compound & space group & theory & result \\
\hline
MgCd$_{4}$SeTe$_{4}$ & #44 & DFT (LDA) & hole mass (harmonic mean over directions) 0.182 m_e \\
CaAgTeBr & #166 & r²SCAN+rVV10 shifted to the HSE06 gap & refractive index at 589 nm (across c) 2.55; refractive index at 589 nm (along c) 2.58 \\